Computed values

Crystal, Theory, Remark, Valence band offset Ev(MoTeS) − Ev(PtTeS) [eV]
PtTeS/MoTeS vdW heterojunction, r²SCAN+rVV10 with HSE06 band edges, this method failed a lab check: barrier for holes, 0.172